According to r2SCAN, CaH4P2O8 (monocalcium phosphate) (P-1) has an elastic tensor component C24 of -2.3 GPa, an elastic tensor component C25 of -9.6 GPa, an elastic tensor component C26 of 3.9 GPa, an elastic tensor component C34 of -3.3 GPa, an elastic tensor component C35 of -18.6 GPa and an elastic tensor component C36 of -0.9 GPa.
According to r2SCAN+rVV10, Mg2SiSe4 (I-42m) has an elastic tensor component C11 of 51.4 GPa, an elastic tensor component C12 of 20.3 GPa, an elastic tensor component C13 of 30.0 GPa, an elastic tensor component C33 of 37.9 GPa, an elastic tensor component C44 of 21.9 GPa and an elastic tensor component C66 of 13.3 GPa.
At the r2SCAN level, Au2ZnIn (P21/m) shows an elastic tensor component C44 of 3.0 GPa, an elastic tensor component C55 of 17.4 GPa, an elastic tensor component C66 of 28.5 GPa, an elastic tensor component C15 of -2.6 GPa, an elastic tensor component C25 of 5.0 GPa and an elastic tensor component C35 of 3.7 GPa.
At the r2SCAN+rVV10 level, (C4H10O2N)Cl·H2O (P1) shows an elastic tensor component C45 of -2.3 GPa, an elastic tensor component C46 of 0.2 GPa and an elastic tensor component C56 of -1.3 GPa.
At the r2SCAN level, Pt3Au (R-3m) shows an elastic tensor component C11 of 342 GPa, an elastic tensor component C12 of 199 GPa, an elastic tensor component C13 of 188 GPa, an elastic tensor component C33 of 311 GPa, an elastic tensor component C44 of 29.8 GPa and an elastic tensor component C14 of 9.9 GPa.
According to r2SCAN, Ru2RhPt6 (C2/m) has an elastic tensor component C46 of 16.4 GPa.
According to r2SCAN+rVV10, Cs2PbNb6Cl18 (R-3) has an elastic tensor component C11 of 44.3 GPa, an elastic tensor component C12 of 15.4 GPa, an elastic tensor component C13 of 18.5 GPa, an elastic tensor component C33 of 48.9 GPa, an elastic tensor component C44 of 16.1 GPa and an elastic tensor component C14 of -1.7 GPa.
At the r2SCAN+U level, Li2Ni3(P2O7)2 (P21/c) shows an elastic tensor component C46 of -13.1 GPa.
According to r2SCAN+U, VO2 (vanadium dioxide) (C2/c) has an elastic tensor component C44 of 73.3 GPa, an elastic tensor component C55 of 61.8 GPa, an elastic tensor component C66 of 51.0 GPa, an elastic tensor component C15 of 5.5 GPa, an elastic tensor component C25 of 2.4 GPa and an elastic tensor component C35 of 2.3 GPa.
According to r2SCAN, Ca3Pt7Si4 (C2/m) has an elastic tensor component C46 of -0.7 GPa.
According to r2SCAN, Pd5ZnSb (P4/mmm) has an elastic tensor component C11 of 198 GPa, an elastic tensor component C12 of 111 GPa, an elastic tensor component C13 of 141 GPa, an elastic tensor component C33 of 188 GPa, an elastic tensor component C44 of 78.8 GPa and an elastic tensor component C66 of 56.6 GPa.
According to r2SCAN, Li14P2O3N6 (P-3) has an elastic tensor component C11 of 194 GPa, an elastic tensor component C12 of 34.6 GPa, an elastic tensor component C13 of 43.9 GPa, an elastic tensor component C33 of 168 GPa, an elastic tensor component C44 of 75.9 GPa and an elastic tensor component C14 of 3.6 GPa.
According to r2SCAN and HSE06, ZnMnCr4Se8 (F-43m) has an elastic tensor component C11 of 109 GPa, an elastic tensor component C12 of 60.4 GPa and an elastic tensor component C44 of 40.3 GPa.
According to r2SCAN, Ba3Zn4Sn2 (C2/m) has an elastic tensor component C44 of 25.4 GPa, an elastic tensor component C55 of 15.5 GPa, an elastic tensor component C66 of 23.7 GPa, an elastic tensor component C15 of -9.0 GPa, an elastic tensor component C25 of 4.7 GPa and an elastic tensor component C35 of -6.1 GPa.
According to r2SCAN+U, Na2NiAlF7 (Imma) has an elastic tensor component C11 of 127 GPa, an elastic tensor component C12 of 49.5 GPa, an elastic tensor component C13 of 33.2 GPa, an elastic tensor component C22 of 131 GPa, an elastic tensor component C23 of 55.1 GPa and an elastic tensor component C33 of 126 GPa.
At the r2SCAN+rVV10 level, C10H12F6FeN4O6S2 (P-1) shows an elastic tensor component C44 of 6.6 GPa, an elastic tensor component C55 of 9.2 GPa, an elastic tensor component C66 of 6.6 GPa, an elastic tensor component C14 of -0.3 GPa, an elastic tensor component C15 of -1.4 GPa and an elastic tensor component C16 of -2.1 GPa.
According to r2SCAN, BaAgGa6 (P4/mmm) has an elastic tensor component C11 of 90.3 GPa, an elastic tensor component C12 of 40.2 GPa, an elastic tensor component C13 of 40.2 GPa, an elastic tensor component C33 of 118 GPa, an elastic tensor component C44 of 35.1 GPa and an elastic tensor component C66 of 23.0 GPa.
According to r2SCAN+rVV10, C8H10FeO4 (P-1) has an elastic tensor component C45 of -0.5 GPa, an elastic tensor component C46 of -2.2 GPa and an elastic tensor component C56 of 1.6 GPa.
According to r2SCAN+rVV10, ThTe3 (thorium tritelluride) (P21/m) has an elastic tensor component C44 of 14.3 GPa, an elastic tensor component C55 of 8.3 GPa, an elastic tensor component C66 of 13.3 GPa, an elastic tensor component C15 of -0.1 GPa, an elastic tensor component C25 of 0.0 GPa and an elastic tensor component C35 of 0.6 GPa.
At the r2SCAN+U level, gamma-cobalt metavanadate (P-1) shows an elastic tensor component C44 of 61.3 GPa, an elastic tensor component C55 of 61.7 GPa, an elastic tensor component C66 of 47.6 GPa, an elastic tensor component C14 of 3.9 GPa, an elastic tensor component C15 of -3.2 GPa and an elastic tensor component C16 of -7.4 GPa.
At the r2SCAN level, Ba2PtSn3 (Pmm2) shows an elastic tensor component C44 of 18.2 GPa, an elastic tensor component C55 of 20.6 GPa and an elastic tensor component C66 of 22.2 GPa.
According to r2SCAN, CuZnGa2 (P21/m) has an elastic tensor component C44 of 14.6 GPa, an elastic tensor component C55 of 3.1 GPa, an elastic tensor component C66 of 60.5 GPa, an elastic tensor component C15 of -4.4 GPa, an elastic tensor component C25 of -5.3 GPa and an elastic tensor component C35 of 11.7 GPa.
According to r2SCAN, SrB2S4 (Cc) has an elastic tensor component C44 of 28.8 GPa, an elastic tensor component C55 of 23.4 GPa, an elastic tensor component C66 of 16.7 GPa, an elastic tensor component C15 of -5.7 GPa, an elastic tensor component C25 of -3.2 GPa and an elastic tensor component C35 of -25.8 GPa.
According to r2SCAN, antiperovskite Mn3SnN (Pm-3m) has an elastic tensor component C11 of 153 GPa, an elastic tensor component C12 of 58.6 GPa and an elastic tensor component C44 of 69.2 GPa.
According to r2SCAN+rVV10, Tl2ZnI4 (P21) has an elastic tensor component C44 of 7.2 GPa, an elastic tensor component C55 of 9.4 GPa, an elastic tensor component C66 of 4.8 GPa, an elastic tensor component C15 of -5.2 GPa, an elastic tensor component C25 of 0.2 GPa and an elastic tensor component C35 of 6.3 GPa.
According to r2SCAN, ScIr3B (Pm-3m) has an elastic tensor component C11 of 508 GPa, an elastic tensor component C12 of 132 GPa and an elastic tensor component C44 of 103 GPa.
At the r2SCAN level, PdAgZnGa (F-43m) shows an elastic tensor component C11 of 144 GPa, an elastic tensor component C12 of 127 GPa and an elastic tensor component C44 of 61.6 GPa.
At the r2SCAN level, Zr3Zn2Al3 (Cmcm) shows an elastic tensor component C44 of 67.8 GPa, an elastic tensor component C55 of 110 GPa and an elastic tensor component C66 of 87.2 GPa.
According to r2SCAN, La2PdAl (P4/mmm) has an elastic tensor component C11 of 88.7 GPa, an elastic tensor component C12 of 38.8 GPa, an elastic tensor component C13 of 54.0 GPa, an elastic tensor component C33 of 74.0 GPa, an elastic tensor component C44 of 19.5 GPa and an elastic tensor component C66 of 34.2 GPa.
According to r2SCAN+rVV10, C9H10Cl2CuN2 (P-1) has an elastic tensor component C11 of 24.0 GPa, an elastic tensor component C12 of 8.1 GPa, an elastic tensor component C13 of 9.7 GPa, an elastic tensor component C22 of 19.9 GPa, an elastic tensor component C23 of 6.5 GPa and an elastic tensor component C33 of 27.4 GPa.
According to r2SCAN, Sr2Ru3O10 (P-1) has an elastic tensor component C11 of 193 GPa, an elastic tensor component C12 of 43.0 GPa, an elastic tensor component C13 of 69.8 GPa, an elastic tensor component C22 of 82.2 GPa, an elastic tensor component C23 of 45.1 GPa and an elastic tensor component C33 of 219 GPa.
At the r2SCAN level, VNi2Pt (I-4m2) shows an elastic tensor component C11 of 327 GPa, an elastic tensor component C12 of 208 GPa, an elastic tensor component C13 of 187 GPa, an elastic tensor component C33 of 331 GPa, an elastic tensor component C44 of 136 GPa and an elastic tensor component C66 of 175 GPa.